Simulation summary

compound, symmetry, system, functional, remark, result
V₃SrNSe₄, P1̄, -, r2SCAN, -, calculated electronic band gap 0.38 eV
DyCuW2O8, P-1, -, r2SCAN, -, second-order elastic constant C44 57.1 GPa; second-order elastic constant C55 60.1 GPa; second-order elastic constant C66 59.9 GPa; second-order elastic constant C14 11.6 GPa; second-order elastic constant C15 19.7 GPa; second-order elastic constant C16 -10.3 GPa
Ba₄LiSb₃O₁₂, Im3̄m, -, r2SCAN, -, mean polar LO phonon energy 55 meV
Nd₅Ge₃C, P6₃/mcm, -, r2SCAN, -, bare intraband plasma frequency ħω_p 1.63 eV; lowest bare plasma energy over all polarisations 0.98 eV; lowest plasmon energy 14.01 eV; solar-weighted absorptance of an optically thick sample 54 %; light transmittance τ_v of a 10 nm layer 30 %; width of the energy range where the principal components of Re ε differ in sign 0.00 eV
Ca₃SeC₃, P6̄m2, -, revTPSS, -, volume 19.1 A^3/atom
IrCoMg₂P₂, Ibam, -, r2SCAN, -, density of states at the Fermi energy 0.34 per eV per atom
CuSO₄, P4̄2c, "(101) surface plane, 7.9 Å film", HSEsol, doubtful: this k-mesh is coarse for a metal, surface electron affinity χ 5.92 eV
CoFeNb₄, I422, -, r2SCAN, -, volume 15.7 A^3/atom
Zn₃Pd₄Hf, Pmma, -, r2SCAN, -, maximum ρλ over the transport axes 38.9 ×10⁻¹⁶ Ω m²
PuNaAs₂O₇, P1, -, r2SCAN, -, formation energy per atom -1.98 eV per atom
Ga₂PtSc, Cmcm, -, r2SCAN, -, "optical dielectric constant (real part, 633 nm) 0.73; ε_2 at 633 nm 23"
ZnZrNb2O8, P2, Zr on Zn's site, HSE06, further charges may be stable, charge-state transition level (2+/+) referenced to the VBM 4.02 eV; charge-state transition level (2+/+) under the CBM 0.84 eV
iridarsenite (IrAs₂), P2₁/c, -, r2SCAN with spin–orbit coupling, "The undoped crystal's own electrons and holes change the coefficient by 10 μV/K or more up to 10¹⁸ per cm³ at 900 K, and the second set's often at heavier doping and lower temperature too. Those values hang on the gap, and on giving electrons and holes the same relaxation time. r2SCAN usually makes a gap too narrow. HSE06 gives these bands a gap of 1.28 eV", "σ/τ (undoped, 600 K) 0.0015 ×10¹⁸ per Ω m s; σ/τ (undoped, 900 K) 0.055 ×10¹⁸ per Ω m s"
Sn0.619S0.381O2, P42/mnm, random alloy, r2SCAN, "The cell didn't keep the structure that is given, since its atoms moved up to 1.0 Å from their sites, so its values are those of a distorted form; Its mixing energy is beyond any such alloy's, so the calculation probably failed", "heat of mixing -286.5 meV atom⁻¹; ΔH_mix/[x(1 − x)] -3.645 eV per shared site; calculated density 5.09 g/cm3; deviation from Vegard's law, (V − V_Vegard)/V_Vegard 12.2 %"
ordered zinc blende SiGe, -, "migration of the Ni interstitial, charge state 0", r2SCAN, -, three-dimensional diffusion barrier 0.39 eV
C₁₃H₉BrN₂O₂S, P2₁/c, -, r2SCAN+D3(BJ), doubtful, directionally averaged hole effective mass (harmonic mean) 6.295 m₀
MnBe2, P63/mmc, "(10-10) surface, ending in half a plane of Mn2Be over Mn2Be", r2SCAN, -, vacuum work function 4.40 eV
Zn₄Mg₃S₅Se₂, R3m, -, HSE06, -, calculated electronic band gap 3.04 eV
VCrAs2, Pmc21, -, r2SCAN, -, second-order elastic constant C44 119 GPa; second-order elastic constant C55 112 GPa; second-order elastic constant C66 61.2 GPa
FeMnB, Cmcm, (150) surface plane, r2SCAN, -, vacuum work function 4.50 eV
PdLaCaSi₂, C2/m, -, r2SCAN, -, modulus of rigidity 38.4 GPa; Young's modulus 98.4 GPa; Poisson coefficient 0.28; calculated density 4.93 g/cm3; bulk modulus of elasticity 73.8 GPa; A^U 0.33
Cu2GaAlS4, I-4, -, r2SCAN, -, per-axis rms displacement of Cu atoms from equilibrium at 0 K 0.052 Å; per-axis rms displacement of Ga atoms from equilibrium at 0 K 0.043 Å; per-axis rms displacement of Al atoms from equilibrium at 0 K 0.051 Å; per-axis rms displacement of S atoms from equilibrium at 0 K 0.049 Å
AlCo₄Hf₃, R3̄m, -, HSE06, -, calculated electronic band gap 0.00 eV
Cd₄MgS₅, R3m, "N atom occupying a S lattice site, site 3a at 0 0 0.35", r2SCAN+rVV10 with HSE06 band edges, further charges may be stable, charge-state transition level (0/-) referenced to the VBM 0.57 eV; charge-state transition level (0/-) under the CBM 1.82 eV
Mo₂Ca₃O₇, Cmc2₁, -, r2SCAN, -, ⟨μ_spin(Mo)⟩ including induced moments 1.61 Bohr magnetons
V₂CaSrO₇, C2, on the lattice of CaCdV2O7, HSE06, -, nearest-neighbor distance averaged over all atoms 1.795 Å; average Sr-site bond length (6 nearest neighbors) 2.449 Å
MoGaSr₂O₆, P2₁/c, "neutral Sr-site vacancy, Sr-rich", r2SCAN+U, -, E_form 5.64 eV
Zn₂DyGdAs₂O₂, P4mm, -, r2SCAN, 4f levels left out, hull distance 1 meV atom⁻¹; calculated density 7.58 g/cm3; M_tot (excl. Dy 4f) 0.00 μB per formula unit
tetragonal BaTiO3, P4mm, W on Ti's site, r2SCAN with HSE06 band edges, "further charges may be stable; By its imaginary polar vibration the perfect crystal would distort at 0 K, and these numbers are for the undistorted form", emission FWHM at 300 K for hole capture in charge state +1 0.50 eV
Ag₁₀Si₄O₁₃, P1̄, -, r2SCAN, -, hull distance 23 meV atom⁻¹; energy of cohesion 4.53 eV per atom; calculated density 6.32 g/cm3
orthorhombic Ag₃Sn (021) covered by orthorhombic YSi (010), -, -, r2SCAN+rVV10, -, work of interfacial separation 1.80 J/m²; minimum atom–atom distance between film and substrate 2.57 Å; work function difference (YSi minus Ag₃Sn) -1.95 eV
TeSe₃O₉, Cc, -, r2SCAN, -, volume 14.9 A^3/atom